Calculated properties

crystal; space group; theory; mean absorption of a small sphere in water from 700 to 1350 nm [μm² per μm³]; mean absorption of a small sphere in water from 400 to 700 nm [μm² per μm³]
cubic Pt3Al; -; r2SCAN; 3.5; 8.9
As1 Li1 Ni1; R-3m, rhombohedral; r2SCAN; 8.8; 32.6